r2SCAN+rVV10 predicts that GdTlSiS₄ (P2₁) has an unsigned on-site spin magnetic moment (Gd, w/ SOC) of 6.95 μ_B.

r2SCAN+rVV10 gives LiPb2BiTe4 (P2/m) a lead 6s occupation number per atom of 1.9, a VBM-referenced center of mass of the occupied Pb 6s partial DOS of -7.76 eV, a lead 6p occupation number per atom of 1.8, a bismuth 6s occupation number per atom of 2.0, a VBM-referenced center of mass of the occupied Bi 6s partial DOS of -11.14 eV and a bismuth 6p occupation number per atom of 2.5.

DFT-r2SCAN gives AlBO3 (C2/c) (remark: without LO-TO splitting) a highest-frequency Γ mode without LO–TO splitting of 1454 cm-1.

DFT-r2SCAN gives Al₃Co₄Ge (Pmmm) a germanium 4p occupation number per atom of 2.9 and a centroid of the occupied Ge 4p PDOS (E_F = 0) of -5.25 eV.

DFT-r2SCAN predicts that GaAgTe₂ (Amm2) (-1.6% uniaxial strain along [010]) has an electronic density of states near the Fermi level (within about 0.4 eV) of 0.236 states/eV per atom, an elastic strain energy of 0.786 meV per atom and a σ (uniaxial, tension positive) of -0.544 GPa.

DFT-HSE06 predicts that a substitutional fluorine impurity at the selenium site in PdGeSeS₂ (C2/m) has a (+/0) CTL above the VBM of 1.22 eV, a (+/0) CTL below the CBM of 0.82 eV, a (0/−) CTL above the VBM of 1.66 eV and a (0/−) CTL below the CBM of 0.38 eV.

DFT-r2SCAN predicts that Al₁₂Au₇Y₂ (P3̄) has a volume per atom of 18.2 Å^3/atom.

DFT-r2SCAN gives TaSiGe (P3112) (-2.4% uniaxial strain along [0001]) a volume per atom of 15.0 Å^3/atom.

r2SCAN+rVV10 gives amorphous Hf65Sc35 oxynitride with 50% N (remark: a learned potential made the glass) a constant-volume specific heat (harmonic approximation, 500 K) of 0.356 J g⁻¹ K⁻¹ and a constant-volume specific heat (harmonic approximation, 600 K) of 0.368 J g⁻¹ K⁻¹.

r2SCAN+rVV10 gives Mg(101̄0) [P6₃/mmc] on GaF₃(011̄2) [R3̄c] (remark: this method failed a lab check: work of separation) a work of separation per unit area of 1.82 J/m^2.

DFT-r2SCAN predicts that Sn₂PdSc₆ (P6̄2m) has a scandium 3d occupation number per atom of 1.8, a centroid of the occupied Sc 3d PDOS (E_F = 0) of -1.47 eV, a palladium 4d occupation number per atom of 9.2, a centroid of the occupied Pd 4d PDOS (E_F = 0) of -3.86 eV, a tin 5s occupation number per atom of 1.4 and a centroid of the occupied Sn 5s PDOS (E_F = 0) of -7.79 eV.

PBEsol+SOC gives a (001)-oriented slab of ThC (about 8 Å thick, with Y for the outermost Th) an electronic density of states near the Fermi level (within about 0.2 eV) of 0.540 states/eV per atom.

r2SCAN with HSE06 band edges gives AlN(0001̄) covered by Ni₄B₃ (remark: this method failed its lab check) a Φ_Bn of 1.74 eV and a Φ_Bp of 3.86 eV.

r2SCAN+rVV10 gives Bi₂YSr (R3̄m) an unscreened Drude plasma frequency ħω_p of 3.16 eV, a lowest principal unscreened plasma frequency of 2.45 eV, an energy of the lowest-lying plasmon of 12.53 eV, a fraction of incident sunlight absorbed by an opaque specimen of 60 %, a luminous transmittance T_lum for a 10 nm thin film of 51 % and a hyperbolic bandwidth of 0.00 eV.

r2SCAN+U shifted to the HSE06 gap gives VAl₂La₃O₉ (C2/m) a refractive index in the long-wavelength limit of 2.08, a high-frequency dielectric constant of 4.34, a refractive index n (λ = 589 nm) of 2.13, a long-wavelength refractive-index anisotropy of 0.035, a birefringence at a wavelength of 589 nm of 0.038 and a threshold energy for direct absorption of 1 per micrometer of 3.72 eV.

DFT-r2SCAN gives Au₂ZrSc (P4/mmm) a D(E_F) of 0.93 per eV per atom.

DFT-r2SCAN predicts that Zn₂Au₅Ca₅ (C2/m) has an enthalpy of formation of -0.69 eV/atom.

r2SCAN+rVV10 gives Ca2YAgTe4 (P2/m) a Pugh's ductility index (B/G) of 2.01, a speed of longitudinal sound waves of 3.86 km s⁻¹, a transverse wave speed c_T of 2.11 km s⁻¹, an average sound velocity of 2.35 km s⁻¹, a Debye temperature of 225 K and a minimum lattice thermal conductivity of 0.46 W m-1 K-1.

DFT-r2SCAN gives Cs₇Pb₇O₁₂B (R3) an enthalpy of formation of -1.49 eV/atom.

r2SCAN with HSE06 band edges predicts that a substitutional phosphorus impurity at the sulfur site in HP2-SiS₂ (site 4e at 0.41 0.14 0.58) has an emission bandwidth at 300 K for hole capture by a center of charge -1 of 0.39 eV.

DFT-r2SCAN gives IrCs₂ClBr₅ (I4mm) a net magnetic moment μ of 0.11 Bohr magnetons per atom.

r2SCAN with HSE06 band edges gives a silicon interstitial defect in rutile TiO₂ (remark: further charges may be stable) a number of unpaired electrons (q = +4) of 0.00 and a number of unpaired electrons (q = +3) of 1.

r2SCAN+U predicts that Cr₃Ca₂O₈ (P1̄) has a hull distance of 63 meV per atom and a crystallographic density D_x of 3.97 g/cm^3.

r2SCAN+rVV10 with HSE06 band edges predicts that the Ag₃PS₄(010) [Pmn2₁]/Si(111) [Fd3̄m] heterointerface has a valence band lineup (Ag₃PS₄ measured from Si) of -0.38 eV and a conduction band lineup (Ag₃PS₄ measured from Si) of 0.80 eV.

r2SCAN+rVV10 gives Sn(100) [I4₁/amd] on LaScO₃(001) [Pnma] (remark: this method failed a lab check: work of separation) a work of separation per unit area of 0.858 J/m^2.

DFT-PBEsol predicts that CoFe₄Cr (F4̄3m) (remark: doubtful) has a lowest optical phonon frequency at Γ (imaginary shown as negative) of 94.36 cm-1.

DFT-r2SCAN predicts that RhTi₆Sb₂ (P6̄2m) has a shortest Ti–Rh distance of 2.51 Å and a shortest Ti–Sb distance of 2.82 Å.

PBEsol+SOC predicts that Fe₄USi₄ (I4/m) (remark: not the ground state) has a net magnetic moment μ of 0.15 Bohr magnetons per atom.

DFT-r2SCAN predicts that Fe₂₁Ti₂B₆ (Fm3̄m) has a mean Bader atomic volume of titanium of 9.9 Å^3, a mean Bader atomic volume of iron of 11.1 Å^3 and a mean Bader atomic volume of boron of 8.9 Å^3.

r2SCAN+rVV10 predicts that GaGeS₃ (C2/m) has a mean net atomic charge of Ga from Bader analysis of 0.94 e, a mean net atomic charge of Ge from Bader analysis of 1.39 e and a mean net atomic charge of S from Bader analysis of -0.78 e.

r2SCAN+SOC gives electron carriers in PtNa₂H₄ (I4/mmm) a maximum power factor divided by relaxation time at 300 K of 3.3 ×10¹⁰ W/(m K² s), a maximum power factor divided by relaxation time at 600 K of 9.2 ×10¹⁰ W/(m K² s) and a maximum power factor divided by relaxation time at 900 K of 21 ×10¹⁰ W/(m K² s).

r2SCAN+rVV10 gives francisite-type BiCu₃O₈Se₂Br an electron effective mass along the a axis of 1.4 m_e, an electron effective mass m_e* along the b direction of 1.6 m_e and an electron effective mass along c of 3.9 m_e.